1. PdCu$_2$Zn$_2$ (R$\bar{3}$m): DFT-HSE06 (remark: doubtful: it includes the strain energy of another functional's geometry) formation energy -0.3 eV/atom
2. ordered Sn$_{0.5}$Si$_{0.5}$I$_4$ (P2$_1$3): r2SCAN+rVV10 formation energy -0.4 eV/atom
3. RbCdCO$_3$F (P$\bar{6}$m2): SevenNet-0 (machine-learned potential) formation energy -1.8 eV/atom
4. Ti3MoC2N2 (P4mm): optB86b-vdW formation energy -1.2 eV/atom
5. Ta$_2$VRu$_3$Co$_3$Pt$_3$ (P$\bar{1}$): PET-OMat-S (machine-learned potential) formation energy -0.4 eV/atom
6. InV$_3$O$_9$ (P2$_1$/m): r2SCAN+U formation energy -2.2 eV/atom
7. Ba$_5$Ag$_3$ (I4/mcm): DFT-r2SCAN formation energy -0.2 eV/atom
8. Ti$_2$Os (I4/mmm): DFT-r2SCAN formation energy -0.5 eV/atom